Simulation summary

## MgAu5 (C2/m)
r²SCAN results
resistivity times mean free path along worst axis: 10.9 ×10⁻¹⁶ Ω m²

## MgIr4Ge6 (I-42m)
r²SCAN results
resistivity times mean free path along worst axis: 143 ×10⁻¹⁶ Ω m²

## TiTaNiPd (P4mm)
r²SCAN results
resistivity times mean free path along worst axis: 19.4 ×10⁻¹⁶ Ω m²

## Zr2FeRu5B2 (P4/mbm)
r²SCAN results
resistivity times mean free path along worst axis: 30.8 ×10⁻¹⁶ Ω m²

## Th2CoSi2 (C2/m)
r²SCAN results
resistivity times mean free path along worst axis: 39.3 ×10⁻¹⁶ Ω m²

## Ca6AgIn3 (P2_1/m)
r²SCAN results
resistivity times mean free path along worst axis: 97.7 ×10⁻¹⁶ Ω m²

## MoFeSi (Pnma)
r²SCAN results
resistivity times mean free path along worst axis: 61.2 ×10⁻¹⁶ Ω m²

## ScRh6Si4 (P-6m2)
r²SCAN results
resistivity times mean free path along worst axis: 24.0 ×10⁻¹⁶ Ω m²